Simulation summary

Q: What does r²SCAN give for NbNi3 (space group P63/mmc)?
A: The conventional cell volume is 96.25 Å³, the number of formula units Z is 2 and the volume per atom is 12.03 Å³.

Q: What does r2SCAN+D3(BJ) give for triclinic Au$_{2}$N$_{4}$TeSe (space group P1)?
A: The unit-cell volume is 192.1 Å³ and the number of formula units Z is 1.

Task: estimate the r²SCAN result for triclinic Na$_{2}$C$_{2}$O$_{4}$(CO$_{3}$) (space group P$\bar{1}$).
Answer: unit cell volume (Z = 2) 334.6 Å³ and volume per atom 13.94 Å³

Task: estimate the r²SCAN result for orthorhombic CaAlSi$_{2}$ (space group Pnma).
Answer: cell volume (Z = 8) 627.2 Å³

Task: estimate the SevenNet-l3i5 (machine-learned potential) result for K2NiF4-type Sr$_{2}$CrO$_{4}$.
Answer: unit cell volume 188.2 Å³ and number of formula units Z 2

Task: estimate the SCAN result for powellite (calcium molybdate).
Answer: cell volume (Z = 4) 308.6 Å³ and volume per atom 12.86 Å³

Q: What does r²SCAN give for EuAuIn4 (space group Cmcm)?
A: The unit cell volume (Z = 4) is 597.8 Å³ and the volume per atom is 24.91 Å³.

Task: estimate the EAM (force field) result for tetragonal Ag$_{5}$Al$_{4}$ (space group I4/mmm).
Answer: volume of the conventional unit cell (Z = 2) 301.3 Å³

Task: estimate the r2SCAN+U result for NiAlW2O8 (space group P1).
Answer: cell volume V 247.9 Å³ and number of formula units Z 2

Task: estimate the PBE result for orthorhombic LuCoC$_{2}$ (space group Amm2).
Answer: unit cell volume (8 atoms) 91.76 Å³

Task: estimate the r²SCAN result for orthorhombic LaIr$_{5}$Si$_{2}$ (space group Immm).
Answer: unit cell volume 260.3 Å³, number of formula units Z 2 and volume per atom 16.27 Å³

Task: estimate the PBE+D3(BJ) result for RbAgO (space group I4/mmm).
Answer: unit cell volume (24 atoms) 583.9 Å³ and volume per atom 24.33 Å³

Q: What does PBE give for rock-salt zirconium monocarbide?
A: The volume of the unit cell (8 atoms) is 104.5 Å³.

Task: estimate the PET-OMat-S (machine-learned potential) result for monoclinic ZrMnO$_{4}$ (space group P2$_{1}$/c).
Answer: cell volume (Z = 2) 136.6 Å³

Task: estimate the PET-MAD-S 1.6+D3(BJ) (machine-learned potential) result for hexagonal Al$_{2}$NP (space group P$\bar{6}$m2) (remark: doubtful: it relaxed to a cell whose proportions differ from the given one's by over 8%).
Answer: conventional cell volume 83.79 Å³ and number of atoms in the cell 4

Task: estimate the PBEsol result for CuBiS2 (space group Pnma).
Answer: cell volume 339.1 Å³ and number of atoms in the cell 16